Computed values

GFN1-xTB (tight binding) predicts that WSSe in P-3m1 has a unit-cell volume of 107.7 Å³ and a number of atoms in the cell of 6.
PBEsol gives CoAu3Ni3 in Imm2 a volume of the conventional unit cell (14 atoms) of 186.9 Å³.
PET-OMAD-S (machine-learned potential) gives CsCl-type MgTl a conventional cell volume of 47.06 Å³ and a number of atoms in the cell of 2.
r2SCAN+U predicts that AgCdMnCl6 in P-31c has a unit cell volume of 419.4 Å³ and a number of atoms in the cell of 18.
PBEsol predicts that oP10-CrB4 has a cell volume V of 72.15 Å³ and a number of formula units Z of 2.
PET-OMat-S (machine-learned potential) gives ScNbAl2Sb2 in F222 a unit-cell volume of 477.5 Å³ and a number of atoms in the cell of 24.
r2SCAN+rVV10 gives SrTe3O8 in P42/m a unit cell volume (24 atoms) of 314.4 Å³.
rev-vdW-DF2 predicts that Rb2CdHfSe4 in P-6m2 has a unit-cell volume (Z = 1) of 276.2 Å³ and a volume per atom of 34.52 Å³.
r2SCAN gives Ba2YbAl2O6 in R-3m a unit cell volume (hexagonal axes) of 1552 Å³, a number of formula units Z of 9 and a volume per atom of 15.68 Å³.
BLYP gives chalcopyrite CuAlTe2 a unit cell volume (Z = 4) of 477.1 Å³.
r2SCAN gives Ba8SbP3 in Amm2 a conventional cell volume of 909.1 Å³ and a number of formula units Z of 2.
r2SCAN predicts that V2Ni9Sb in P4/mmm has a volume of the conventional unit cell (12 atoms) of 137.9 Å³.
LAK gives Na2SrGeS4 in R3c a cell volume V (hexagonal axes) of 3398 Å³ and a number of formula units Z of 18.
PET-OMat-S (machine-learned potential) gives CuSn2 in I4/mmm a conventional cell volume of 132.4 Å³ and a number of formula units Z of 2.
LDA gives CoFe2 in Cmmm a unit cell volume (Z = 4) of 127.0 Å³.
WC predicts that Ag3In2Sn3 in R-3m has a conventional cell volume (hexagonal axes) of 545.2 Å³ and a number of formula units Z of 3.
MACE-MPA-0 (machine-learned potential) gives SrNi2Si2 in I4/mmm a volume of the unit cell of 169.4 Å³, a number of formula units Z of 2 and a volume per atom of 16.94 Å³.
RPBE gives layered perovskite Sr2Nb2O7 in Cmc21 a unit-cell volume of 651.6 Å³, a number of formula units Z of 4 and a volume per atom of 14.81 Å³.
r2SCAN+rVV10 gives Ca8As5Cl in I-4 a conventional cell volume (Z = 2) of 702.2 Å³.
PET-MAD-S 1.6 (machine-learned potential) gives InCuHgSiS4 in I-4 a unit-cell volume of 345.3 Å³ and a number of atoms in the cell of 16.
GAM predicts that Pt5Pb in Cmmm has a volume of the conventional unit cell of 206.0 Å³, a number of atoms in the cell of 12 and a volume per atom of 17.16 Å³.
r2SCAN+U predicts that LaGdCuO4 in Pbcm has a volume of the conventional unit cell (Z = 4) of 370.7 Å³.
PBE+D3(BJ) gives Nb3SeS5 in Cm a volume of the unit cell of 340.4 Å³, a number of formula units Z of 2 and a volume per atom of 18.91 Å³.
r2SCAN+U gives FeAuF6 in R-3 a unit cell volume (hexagonal axes) of 322.3 Å³ and a number of formula units Z of 3.
r2SCAN gives Mn3Ni in P63/mmc a unit cell volume (Z = 2) of 82.71 Å³ and a volume per atom of 10.34 Å³.
r2SCAN+U gives LiNi2MnO4 in Cmmm a conventional cell volume (Z = 2) of 145.8 Å³.
MACE-MPA-0 (machine-learned potential) gives NaSrTiBiO6 in F-43m a volume of the conventional unit cell (40 atoms) of 537.9 Å³.
PET-OMat-S (machine-learned potential) gives CdIn4Sb4S in R3m a unit cell volume (hexagonal axes) of 1040 Å³ and a number of atoms in the cell of 30.
rev-vdW-DF2 predicts that CdNi2Br6 in C2/m has a unit cell volume (Z = 2) of 454.8 Å³.
PBEsol+D4 gives Mg2CdZnO4 in P3m1 a cell volume V (8 atoms) of 101.6 Å³.
MACE-MPA-0 (machine-learned potential) gives Ca3SiO in Imma a unit cell volume (20 atoms) of 431.0 Å³.
r2SCAN predicts that Mg5Pd in Cmmm has a volume of the unit cell of 232.9 Å³ and a number of atoms in the cell of 12.